Simulation summary

Compound & Symmetry & Theory & Remark & Magnetic moment [μB/formula unit] \\
\hline
tetragonal Pd$_{14}$FeCr & P4/mmm & DFT (r2SCAN) & - & 3.35 \\
TiV2NbS8 & Pm & DFT (PBEsol) & another spin order may be lower & 1.21 \\
FeCo3Ni3 & P63/m & DFT (PBEsol) & - & 9.28 \\
Li4ScOsO6 & C2 & DFT (r2SCAN) & - & 0.00 \\
KMgH3 & Cmcm & DFT (r2SCAN) & - & 0.00 \\
monoclinic Be$_{5}$MnTe$_{6}$ & Cm & DFT-LDA & another spin order may be lower & 5.00 \\
trigonal Ni$_{8}$Co$_{2}$MnFe & P$\bar{3}$1m & r2SCAN+rVV10 & another spin order may be lower & 15.61 \\
trigonal Ba$_{2}$GeO$_{3}$ & P$\bar{3}$ & DFT (r2SCAN) & - & 0.00 \\
orthorhombic SnAu$_{2}$Na$_{3}$ & Fmm2 & DFT (r2SCAN) & - & 0.00 \\
hexagonal BeZrB & P$\bar{6}$m2 & DFT (r2SCAN) & - & 0.00 \\
tetragonal BeTl$_{2}$SiTe$_{4}$ & I$\bar{4}$2m & r2SCAN+rVV10 & - & 0.00 \\
tetragonal Gd$_{2}$O$_{2}$Te (gadolinium oxytelluride) & I4/mmm & WC & other calculations of this phase find no net moment & 14.0 \\
monoclinic Ta$_{8}$Cu$_{9}$O$_{24}$ & C2/m & DFT (r2SCAN) & the magnetic order is undecided & 1.00 \\
tetragonal Sn$_{4}$Ru$_{9}$Ti$_{6}$ & I$\bar{4}$ & DFT (r2SCAN) & - & 0.00 \\
trigonal CoFeMn & P3m1 & DFT-LDA & - & 0.00 \\
monoclinic Ba$_{3}$SiO & C2/c & r2SCAN+rVV10 & - & 0.00 \\